{"compound": "CaYCuS3", "space_group": "Cmcm", "method": "r2SCAN + spin-orbit coupling", "ratio of a-axis electrical conductivity to relaxation time at 900 K without doping [×10¹⁸ per Ω m s]": 0.0011, "intrinsic σ/τ along b at 900 K [×10¹⁸ per Ω m s]": 0.00035, "c-axis electrical conductivity per relaxation time σ/τ of the undoped material at 900 K [×10¹⁸ per Ω m s]": 0.00044}
{"compound": "monoclinic AsBaSe₂", "space_group": "C2", "method": "r2SCAN + spin-orbit coupling", "σ/τ at zero doping and T = 900 K [×10¹⁸ per Ω m s]": 0.0019}